At the PBEsol level, CdZn$_3$Se$_4$ in P$\bar{4}$m2, tetragonal shows a lowest zone-center optical phonon frequency (negative if imaginary) of 43.81 cm^-1. At the r2SCAN+SOC level, SrBiBS4 in C2/m shows a σ/τ at zero doping and T = 900 K of 0.00043 ×10¹⁸ per Ω m s. At the HSE06 level, Pu$_2$O$_5$ in C2/c, monoclinic shows a calculated electronic band gap of 2.29 eV. According to r2SCAN+rVV10, a-Si$_{37.3}$Zr$_2$O$_{24.9}$N$_{35.8}$ (remark: a learned potential made the glass) has an ion-clamped dielectric constant of 3.40 and a static dielectric constant ε$_0$ of 7.22. At the r2SCAN+DMFT at 600 K with a fixed double counting level, Fe$_3$NiAl$_4$ in P4/mmm, tetragonal (double counting: fixed, kelvin: 600) shows a magnetic-ion share of the DMFT DOS at the gap edge where that share is smaller (0 if gapless or if a wide band sets the gap) of 0.00 %. According to r2SCAN+rVV10, CsBeScSe$_3$ in Cmcm, orthorhombic has a Cs-site V$_{zz}$ of 8.08 ×10²¹ V/m², a η of the EFG at Cs of 0.83, a magnitude of e²qQ/h at the Cs site of 0.671 MHz, a highest zero-field quadrupole resonance frequency of the Cs nuclei of 0.133 MHz, a Be-site V$_{zz}$ of -0.27 ×10²¹ V/m² and a η of the EFG at Be of 0.54. At the r2SCAN+rVV10 with HSE06 band edges level, a Zn-on-Si antisite defect (ZnSi) in stannite Cu$_2$ZnSiTe$_4$ in I$\bar{4}$2m, tetragonal (remark: further charges may be stable) shows a (0/-) level relative to the valence band maximum of 0.14 eV, a (0/-) level's depth below the conduction band minimum of 0.90 eV, a (-/2-) level relative to the valence band maximum of 0.33 eV and a (-/2-) level's depth below the conduction band minimum of 0.70 eV. According to r2SCAN, the neutral H vacancy (VH) in KLiWO$_4$·H$_2$O in Pbca, orthorhombic (Wyckoff 8c, x = 0.25, y = 0.64, z = 0.47, hydrogen-rich) has a defect formation enthalpy ΔH$_f$ of 3.13 eV.